Computed values

Compound, Space group, Functional, Result
TiSc2SiO7, "Cm, #8", SevenNet-l3i5 (machine-learned potential), cell volume V 277.4 Å³; number of atoms in the cell 22
Eu5Si3, I4/mcm, r2SCAN, conventional cell volume 902.4 Å³; number of atoms in the cell 32; volume per atom 28.20 Å³